Calculated properties

Ba2Sc2Te5 (space group Cmc21)
functional: r2SCAN
formation energy from the elements: -1.69 eV atom⁻¹